Simulation summary

| Formula | Symmetry | Functional | Result | experiment |
|---|---|---|---|---|
| MgMoO4 | Cmcm | GGA-PBEsol | lowest q = 0 optical phonon frequency ν_opt (minus sign if imaginary) 109.0 cm^-1; average high-frequency dielectric constant 3.397; orientation-averaged linear thermal expansion coefficient αL(300 K) 11.02 ×10⁻⁶ K⁻¹; thermodynamic Grüneisen parameter γth at 300 K 0.810; isobaric heat capacity at 300 K 111.06 J/(mol K); S_298.15 112.62 J/(mol K) | MgMoO4 (C2/m): heat capacity 110.9 J/(mol K) (296.39 K), standard entropy 118.8 J/(mol K) (298 K) |
| AuNi₂Pt | Pmmm | r²SCAN | E_hull 80 meV per atom; cohesive energy Ec 4.60 eV per atom; total DOS at the Fermi energy 0.91 per eV per atom; band value of the electronic specific heat coefficient 8.60 mJ/(mol K²); mass density 15.48 g cm⁻³; SOC-corrected formation energy -0.007 eV per atom | - |
| Mg3GaSn2 | Cmmm | r²SCAN | E_hull 119 meV per atom; cohesive energy Ec 2.50 eV per atom; total DOS at the Fermi energy 0.33 per eV per atom; band value of the electronic specific heat coefficient 4.74 mJ/(mol K²); mass density 4.81 g cm⁻³; SOC-corrected formation energy -0.082 eV per atom | - |
| Ga₈Pt₆Zn | R3̄ | r²SCAN | E_hull 7 meV per atom; cohesive energy Ec 4.53 eV per atom; total DOS at the Fermi energy 0.22 per eV per atom; band value of the electronic specific heat coefficient 7.7 mJ/(mol K²); mass density 12.2 g cm⁻³; SOC-corrected formation energy -0.619 eV per atom | - |
| CuF₆FeNi | P4₂nm | r2SCAN+U | vibrational entropy at 50 K 13.5 J/(mol K); vibrational entropy at 100 K 54.9 J/(mol K); vibrational entropy at 200 K 145.8 J/(mol K); vibrational entropy at 298 K 217.8 J/(mol K); vibrational entropy at 600 K 362.7 J/(mol K); vibrational entropy at 1000 K 474.3 J/(mol K) | - |
| B₃O₆Sb | C2 | r²SCAN | vibrational entropy at 100 K 36 J/(mol K); vibrational entropy at 200 K 90 J/(mol K); vibrational entropy at 298 K 138 J/(mol K); vibrational entropy at 600 K 258 J/(mol K); vibrational entropy at 1000 K 369 J/(mol K) | - |
| Pt₃Ti₂Zn₂ | R3̄m | r²SCAN | E_hull 88 meV per atom; cohesive energy Ec 4.96 eV per atom; total DOS at the Fermi energy 0.49 per eV per atom; band value of the electronic specific heat coefficient 8.12 mJ/(mol K²); mass density 11.96 g cm⁻³; SOC-corrected formation energy -0.755 eV per atom | - |
| rock-salt tantalum carbide | Fm3̄m | PBEsol with the coupling to phonons | linear specific heat coefficient 2.55 mJ/(mol K²) | Sommerfeld coefficient 3.2 mJ/(mol K²) (nearly stoichiometric composition) |